crystal & symmetry & case & functional & remark & result \\
\hline
ZnAuMn & P-62m, No. 189 & - & r²SCAN & - & net magnetic moment μ 1.4 μ_B/atom \\
Sn2Ti2O7 & C2/m, No. 12 & - & TM & - & directionally averaged hole effective mass (harmonic mean) 0.372 m_0 \\
BaGe2O5 & Cmce, No. 64 & Sb_Ge center, at (0, 0.17, 0.82), Wyckoff 8f & r2SCAN with HSE06 band edges & further charges may be stable & N_unpaired (q = +1) 0.00; N_unpaired (q = 0) 1 \\
silver (111)/vanadium pentoxide (001) & - & - & r2SCAN+rVV10 with HSE06 band edges & - & ΦBn 0.52 eV \\